{"compound": "VP2H8Br6", "space_group": "I4/m, No. 87", "method": "HSE06", "computed band gap [eV]": 1.76}
{"compound": "(H3O)Cr(H5O2)F5·2H2O", "space_group": "Pc, No. 7", "method": "r2SCAN+U+rVV10", "electrons per atom (filled shells, F 2p)": 5.6, "band centre from the valence band top (filled shells, F 2p) [eV]": -3.48}
{"compound": "Li2TlAlO4", "space_group": "I-42m", "method": "r2SCAN", "formation energy [eV/atom]": -2.09}
{"compound": "Rh4La8Ca", "space_group": "C2/m, No. 12", "method": "r2SCAN", "elastic constant (C11) [GPa]": 50.2, "elastic constant (C12) [GPa]": 23.1, "elastic constant (C13) [GPa]": 17.8, "elastic constant (C22) [GPa]": 59.7, "elastic constant (C23) [GPa]": 26.9, "elastic constant (C33) [GPa]": 45.2}
{"compound": "antiperovskite Mg3AsN", "system": "hydrogen at an interstitial site (H_i)", "method": "r2SCAN, against HSE06's band edges", "defect's donor level, below the conduction-band bottom [eV]": 0.98, "defect's acceptor level, above the valence-band top [eV]": 1.32, "defect's deepest level, from the nearer band edge [eV]": 0.98, "formation energy of interstitial H⁺ at the valence-band top [eV]": 0.96}
{"compound": "AlGaO3", "space_group": "R32, No. 155", "system": "vacant oxygen site (VO), at (0.71, 0, 0.5), Wyckoff 9e, for the growth condition that minimizes the defect's E_f", "method": "r2SCAN with HSE06 band edges", "formation energy with Fermi level at valence band top (charge +2) [eV]": -4.16, "formation energy with Fermi level at valence band top (charge +1) [eV]": -0.96, "formation energy with Fermi level at valence band top (charge 0) [eV]": 2.04, "formation energy with Fermi level at valence band top (charge -1) [eV]": 8.07, "formation energy with Fermi level at valence band top (charge -2) [eV]": 14.22}
{"compound": "IrBiS", "space_group": "Pca21, No. 29", "method": "r2SCAN", "elastic constant (C44) [GPa]": 71.2, "elastic constant (C55) [GPa]": 70.8, "elastic constant (C66) [GPa]": 72.9}
{"compound": "alpha-gallium nitride", "system": "calcium-fluorine pair (Ca_Ga–F_i)", "method": "HSE06", "remark": "Ca_Ga–F_i(+1) can rearrange into a lower defect; Ca_Ga–F_i can rearrange into a lower defect; shallow levels aren't counted", "highest stable charge [e]": 1}